* SrNi$_2$Si$_2$ (I4/mmm): r2SCAN meta-GGA density 5.22 g/cm³, energy above competing phases 155 meV/atom, cohesive energy 4.52 eV/atom, states at Fermi level 0.52 per eV per atom